First-principles data

C4 N6 Ni1 [P4_2/mnm] by r2SCAN meta-GGA -> ab-plane effective electron mass 2.7 m0, electron m* (∥ c) 2.8 m0
O7 Pa1 Rb1 V2 [P4/mmm] by r2SCAN meta-GGA -> ab-plane effective electron mass 4.3 m0
C10H4Fe2O7S [P-1] by r2SCAN+rVV10 -> effective electron mass at 10° to the a direction 14 m0, electron effective mass at 16° from the normal to the ac plane 36 m0
Ac1 Bi2 K1 Li2 [P-3m1] by r2SCAN+rVV10 -> ab-plane effective electron mass 0.49 m0, electron m* (∥ c) 1.7 m0
AuIrF6 [P-1] by r2SCAN+rVV10 -> electron m* at 10° relative to [01−1] 3.8 m0, electron m* at 14° relative to [1−1−1] 4.6 m0, effective electron mass at 7° to the a direction 7.7 m0
Ag1 Cs3 S2 [R-3c] by r2SCAN+rVV10 -> ab-plane effective electron mass 0.57 m0, electron m* (∥ c) 0.32 m0
Ag3 K2 P2 Rb1 [R-3m] by r2SCAN+rVV10 -> ab-plane effective electron mass 0.23 m0, electron m* (∥ c) 0.95 m0
Li2 O8 Sb1 V3 [R-3m] by r2SCAN+U -> ab-plane effective electron mass 30 m0
Mg2 Ni1 O6 W1 [R3] by r2SCAN+U -> ab-plane effective electron mass 4.7 m0, electron m* (∥ c) 3.6 m0
NaTiSbO5 [C2/c] by r2SCAN meta-GGA -> m_e* (8° from [001]) 0.91 m0, electron effective mass along b 1.2 m0, m_n* at 8° to the bc-plane normal 2.5 m0
Hf3 Ni4 Sb4 [I-42m] by r2SCAN meta-GGA -> ab-plane effective electron mass 1.2 m0, electron m* (∥ c) 0.46 m0
O6 Se2 Zr1 [P-3m1] by r2SCAN+rVV10 -> ab-plane effective electron mass 1.0 m0, electron m* (∥ c) 1.4 m0
CePa2O7 [R-3m] by r2SCAN meta-GGA -> ab-plane effective electron mass 6.6 m0
Mg1 Mn6 O24 P6 [P1] by r2SCAN+U -> conduction-band effective mass along the [111] axis 3.3 m0
Bi3 Br7 Se1 [P3m1] by r2SCAN+rVV10 -> ab-plane effective electron mass 0.32 m0, electron m* (∥ c) 4.4 m0
As1 Mg2 O6 Sb1 [Cmcm] by r2SCAN meta-GGA -> electron m* (∥ c) 0.45 m0, m_e*[100] 1.1 m0, electron effective mass along b 19 m0
Cr2 Fe1 O4 [Cmcm] by r2SCAN+U -> m_e*[100] 0.91 m0, electron m* (∥ c) 2.7 m0, electron effective mass along b 3.8 m0
Ga1 In1 La2 Se5 [Cmc2_1] by r2SCAN+rVV10 -> m_e*[100] 0.17 m0, electron m* (∥ c) 0.72 m0, electron effective mass along b 1.1 m0
Ba1 F6 Mn1 Sn1 [P3] by r2SCAN+U -> ab-plane effective electron mass 0.81 m0, electron m* (∥ c) 1.1 m0
K2TlScBr6 [R3] by r2SCAN+rVV10 -> ab-plane effective electron mass 3.1 m0, electron m* (∥ c) 2.9 m0
Na4 S4 V1 [I-42m] by r2SCAN+rVV10 -> ab-plane effective electron mass 8.9 m0, electron m* (∥ c) 3.1 m0
Co3Ti3Te2O16 [Cm] by r2SCAN+U -> electron effective mass along b 1.5 m0, m_e* (⊥ bc) 5.8 m0
Cs1 Li1 Se2 Sn1 [C2/m] by r2SCAN+rVV10 -> electron effective mass along b 0.18 m0, conduction-band effective mass along the [10−1] axis 0.45 m0, electron m* at 28° relative to [101] 0.96 m0
Ac1 As2 Cs3 O8 [P-3m1] by r2SCAN meta-GGA -> ab-plane effective electron mass 0.43 m0, electron m* (∥ c) 0.41 m0
Mg1 Mo2 N4 Zn1 [P-3m1] by r2SCAN meta-GGA -> ab-plane effective electron mass 1.1 m0, electron m* (∥ c) 0.47 m0
Cr1 K1 Se2 [R-3m] by r2SCAN meta-GGA -> ab-plane effective electron mass 0.43 m0, electron m* (∥ c) 0.87 m0
Li3Sc2NpSe6 [C2/m] by r2SCAN meta-GGA -> electron effective mass along b 0.56 m0, m_n* at 5° to the bc-plane normal 0.60 m0, m_e* (5° from [001]) 0.86 m0
Gd2 O2 Se1 [P-3m1] by r2SCAN meta-GGA -> ab-plane effective electron mass 0.90 m0, electron m* (∥ c) 0.91 m0
C6H10O5 [P21] by r2SCAN+rVV10 -> electron effective mass along b 8.6 m0, electron effective mass in a direction tilted 8 degrees from the perpendicular to the ab plane 8.7 m0, effective electron mass at 8° to the a direction 32 m0
B1 Ge3 H4 N1 O8 [P-1] by r2SCAN meta-GGA -> m_n* at 22° to the bc-plane normal 0.47 m0, electron m* at 7° relative to [011] 0.52 m0, electron m* at 11° relative to [11−1] 0.54 m0
Ac1 Nb1 O4 [I4_1/a] by r2SCAN meta-GGA -> ab-plane effective electron mass 2.5 m0, electron m* (∥ c) 14 m0
Nb1 O6 Sr2 V1 [C2/m] by r2SCAN+U -> electron effective mass along b 0.59 m0, electron m* (∥ c) 0.59 m0